formula & space group & method & result \\
\hline
ZrHfSi$_2$O$_8$ & #71 & RPBE & unit-cell volume 256.0 Å³; number of atoms in the cell 24 \\
AlIn$_2$S$_4$ & #82 & DFT-PBEsol & volume of the conventional unit cell (14 atoms) 350.8 Å³ \\
CsAs$_4$F$_{13}$ & #82 & DFT-r2SCAN & unit cell volume 610.2 Å³; number of formula units Z 2 \\
Pb$_2$Ga$_2$KCs & #99 & DFT-r2SCAN & volume of the conventional unit cell (6 atoms) 212.2 Å³; volume per atom 35.37 Å³ \\
Sn$_2$HfBa$_3$O$_9$ & #65 & MACE-MPA-0 (machine-learned potential) & unit-cell volume (Z = 2) 441.4 Å³ \\
W$_7$BaO$_9$ & #123 & DFT-HSE06 & unit cell volume (Z = 1) 202.5 Å³ \\
BeCoNb$_4$ & #216 & DFT-r2SCAN & unit-cell volume (96 atoms) 1487 Å³ \\
TaVO4 & Cmmm & MACE-MPA-0 (machine-learned potential) & volume of the conventional unit cell (12 atoms) 138.6 Å³; volume per atom 11.55 Å³ \\
Al$_2$AgLiSe$_4$ & #121 & DFT-r2SCAN & cell volume 379.4 Å³; number of formula units Z 2 \\
Ag$_3$Au$_2$ & #166 & DFT-HSE06 & volume of the conventional unit cell (hexagonal axes, Z = 3) 264.0 Å³; volume per atom 17.60 Å³ \\
InCoZrMg & #93 & PET-OMat-S (machine-learned potential) & unit-cell volume (Z = 4) 294.5 Å³ \\
EuK$_2$GeSe$_5$ & #14 & r2SCAN+rVV10 & volume of the unit cell 1022 Å³; number of formula units Z 4 \\
HgW$_7$TeSe & #129 & r2SCAN+rVV10 & conventional cell volume (20 atoms) 374.2 Å³ \\
Ni$_2$Ta & #227 & DFT-r2SCAN & cell volume (24 atoms) 302.7 Å³; volume per atom 12.61 Å³ \\
AuPd$_2$F$_8$ & #12 & DFT-r2SCAN & volume of the unit cell (22 atoms) 314.6 Å³ \\
C$_2$F$_6$Se & #11 & PET-OMat-S+D3(BJ) (machine-learned potential) & cell volume V (Z = 2) 280.1 Å³ \\